Calculations on Ac4O4Br3Cl (I4mm, No. 107) with r2SCAN meta-GGA yield a unit cell volume of 553.2 Å³ and a number of atoms in the cell of 24.

With DFT (PBE), we obtain for Ba2BiInS5 (Cmc21) a unit cell volume of 1013 Å³, a number of formula units Z of 4 and a volume per atom of 28.14 Å³.